{"formula": "TiAlKO₄", "sg": "P-3", "xc": "r2SCAN", "total magnetic moment per atom [Bohr magnetons per atom]": 0.00}
{"formula": "TaHfCN", "sg": "P3m1", "xc": "r2SCAN", "phonon-induced electrical resistivity parallel to the basal plane at room temperature [μΩ cm]": 38.52, "ρph(300 K) along c [μΩ cm]": 19.29, "EPC constant λ": 0.405, "electron mean free path at room temperature [nm]": 10.27}